First-principles data

formula & symmetry & system & method & result \\
\hline
SrZnTeO5 & C2/c & electrons & HSE06+SOC & (S²σ/τ)_max at T = 300 K 2.5 ×10¹⁰ W/(m K² s); (S²σ/τ)_max at T = 600 K 6.9 ×10¹⁰ W/(m K² s); (S²σ/τ)_max at T = 900 K 12 ×10¹⁰ W/(m K² s) \\
RuPb₂ & I4/mcm, no. 140 & P = 3 GPa & HSE06 & wavenumber of the lowest-lying optical phonon at the Brillouin zone centre (negative if imaginary) 65.67 cm-1 \\